Calculated properties

[r²SCAN] Sr3LaIn2 in Pmc2_1, orthorhombic: electrons per atom (filled shells, In 5p) = 3.2, band centre from the Fermi level (filled shells, In 5p) = -0.85 eV
[r²SCAN] CaZnGe2O6 in C2/c, monoclinic: electrons per atom (filled shells, O 2p) = 5.2, band centre from the valence band top (filled shells, O 2p) = -1.99 eV
[r²SCAN] NiPt8Au2 in C2/m, monoclinic: electrons per atom (filled shells, Ni 3d) = 8.6, band centre from the Fermi level (filled shells, Ni 3d) = -2.52 eV, electrons per atom (filled shells, Pt 5d) = 9.0, band centre from the Fermi level (filled shells, Pt 5d) = -3.24 eV, electrons per atom (filled shells, Au 5d) = 9.7, band centre from the Fermi level (filled shells, Au 5d) = -4.42 eV
[r²SCAN+rVV10] Cs2AuNbS4 in Fddd, orthorhombic: electrons per atom (filled shells, Cs 5p) = 6.0, band centre from the valence band top (filled shells, Cs 5p) = -8.27 eV, electrons per atom (filled shells, Au 5d) = 9.5, band centre from the valence band top (filled shells, Au 5d) = -3.78 eV, electrons per atom (filled shells, Nb 4d) = 4.0, electrons per atom (filled shells, S 3p) = 4.7
[r²SCAN] TiTaMoRh in F-43m: electrons per atom (filled shells, Ti 3d) = 2.7, band centre from the Fermi level (filled shells, Ti 3d) = -2.38 eV, electrons per atom (filled shells, Ta 5d) = 3.8, band centre from the Fermi level (filled shells, Ta 5d) = -3.00 eV, electrons per atom (filled shells, Mo 4d) = 5.6, band centre from the Fermi level (filled shells, Mo 4d) = -2.26 eV
[r²SCAN+rVV10] K2LaUTe4 in P2/m: electrons per atom (filled shells, U 5f) = 3.2, band centre from the valence band top (filled shells, U 5f) = -0.22 eV, electrons per atom (filled shells, Te 5s) = 1.7, band centre from the valence band top (filled shells, Te 5s) = -11.09 eV, electrons per atom (filled shells, Te 5p) = 4.7, band centre from the valence band top (filled shells, Te 5p) = -2.69 eV
[r²SCAN] Ca2Ag3InSn4 in P-4m2, tetragonal: electrons per atom (filled shells, Ag 4d) = 9.8, band centre from the Fermi level (filled shells, Ag 4d) = -5.39 eV, electrons per atom (filled shells, In 5s) = 1.1, band centre from the Fermi level (filled shells, In 5s) = -6.47 eV, electrons per atom (filled shells, In 5p) = 2.2, band centre from the Fermi level (filled shells, In 5p) = -3.98 eV
[r²SCAN] Ba8In6O17 in C2/m, monoclinic: electrons per atom (filled shells, O 2p) = 5.2, band centre from the valence band top (filled shells, O 2p) = -1.53 eV